Q: What does HSE06 give for tungsten(VI) oxide (P2_1/c) (window: 50 200)?
A: The strongest IR peak position (50–200 cm⁻¹, HSE06) is 131 1/cm, the HSE06 band strength of the strongest infrared absorption between 50 and 200 cm⁻¹ is 2289 km/mol per formula unit, the total IR intensity per unit volume between 50 and 200 cm⁻¹ (HSE06) is 41.16 km/mol per Å³, the HSE06 intensity of the strongest IR-active mode in the 50–200 cm⁻¹ region, normalized to the summed IR intensity of the entire spectrum is 26 % and the highest zone-centre vibrational wavenumber from HSE06, excluding the LO shift is 1113 1/cm.